{"compound": "Sr2InTaO6", "space_group": "C2/m", "system": "Ta vacancy", "method": "DD-RSH-CAM", "remark": "further charges may be stable", "(+/-) CTL above the VBM [eV]": 2.51, "(+/-) CTL below the CBM [eV]": 4.59, "(-/3-) CTL above the VBM [eV]": 3.15, "(-/3-) CTL below the CBM [eV]": 3.96}
{"compound": "C16H10BrNO2", "space_group": "No. 2", "method": "r2SCAN+rVV10", "atomic volume [Å³ per atom]": 11}
{"compound": "Sr2Lu2O5", "space_group": "Cmcm", "method": "r2SCAN", "crystallographic density D_x [g/cm^3]": 7.52, "signed distance to the hull of all other phases (positive above) [meV/atom]": 53, "atomization energy per atom [eV atom⁻¹]": 6.37}
{"compound": "RbGaSb4", "space_group": "Pnma", "system": "temperature: 300", "method": "r2SCAN+rVV10", "lattice contribution to the thermal conductivity at 300 K, maximized over direction (Boltzmann equation, r2SCAN functional) [W/m-K]": 3.52, "Tr(κ_L)/3 of the isotopically pure material at 300 K (BTE, r2SCAN functional) [W/m-K]": 1.71, "four-phonon (4ph) share of scattering among the phonons responsible for heat transport at 300 K from the Peierls–Boltzmann equation in r2SCAN [%]": 13.7, "phonon MFP at 50% of cumulative κ_L at 300 K from the Boltzmann transport equation with r2SCAN [nm]": 19.2, "phononic thermal conductivity κ_ph parallel to the crystallographic a axis at 300 K from the BTE at the r2SCAN level [W/m-K]": 0.80, "b-axis κ_l at T = 300 K obtained by solving the BTE with the r²SCAN functional [W/m-K]": 3.52}